{"formula": "Ba2CaSe3", "sg": "#70", "xc": "r2SCAN+rVV10", "mean Bader charge (Ba) [e]": 1.42, "mean Bader charge (Ca) [e]": 1.53, "mean Bader charge (Se) [e]": -1.46}